First-principles data

Calculations on orthorhombic Sc5PdPt2 (space group Pbam) with DFT-r2SCAN yield a ρ × λ (worst axis) of 27.3 ×10⁻¹⁶ Ω m².